DFT results

r2SCAN+rVV10 run on tetragonal dimolybdenum nitride (001) deposited on cubic LuNiSb(110) finished: minimum atom–atom distance between film and substrate = 2.24 angstrom, interface dipole = -0.266 eV
r2SCAN+rVV10 run on monoclinic niobium diantimonide (001) deposited on hexagonal gallium nitride (11-20) finished: minimum atom–atom distance between film and substrate = 2.03 angstrom, interface dipole = -0.68 eV
r2SCAN+rVV10 run on bct indium(001) deposited on orthorhombic LaOS(111) finished: minimum atom–atom distance between film and substrate = 2.27 angstrom, interface dipole = 1.47 eV
r2SCAN+rVV10 run on tetragonal Ba2ZrO4(001) deposited on cubic carbon(100) finished: minimum atom–atom distance between film and substrate = 3.01 angstrom
r2SCAN+rVV10 run on P4/mmm CoPt(101) on Pnma SnSe(100) finished: minimum atom–atom distance between film and substrate = 2.62 angstrom, interface dipole = 1.18 eV
r2SCAN+rVV10 run on silica(100) (P4_12_12) deposited on cubic SiGe(110) finished: minimum atom–atom distance between film and substrate = 1.67 angstrom
r2SCAN+rVV10 run on rhombohedral nickel(II) sulfide (10-11) deposited on monoclinic CaGa4O7(100) finished: minimum atom–atom distance between film and substrate = 1.94 angstrom, interface dipole = -0.505 eV
r2SCAN+rVV10 run on cubic BaMoO3(100) deposited on monoclinic strontium metaniobate (011) finished: minimum atom–atom distance between film and substrate = 1.92 angstrom, interface dipole = 0.24 eV
r2SCAN+rVV10 run on cubic silicon(111) deposited on trigonal zirconium disulfide (0001) finished: minimum atom–atom distance between film and substrate = 2.20 angstrom
r2SCAN+rVV10 run on P63/mmc Cd(0001) on F-43m YPtSb(110) finished: minimum atom–atom distance between film and substrate = 2.78 angstrom, interface dipole = 0.31 eV
r2SCAN+rVV10 run on cubic ruthenium aluminide (110) deposited on rhombohedral boron subarsenide (10-11) finished: minimum atom–atom distance between film and substrate = 2.31 angstrom, interface dipole = -1.28 eV
r2SCAN+rVV10 run on hexagonal nickel antimonide (0001) deposited on orthorhombic yttrium fluoride (101) finished: minimum atom–atom distance between film and substrate = 1.95 angstrom, interface dipole = 0.85 eV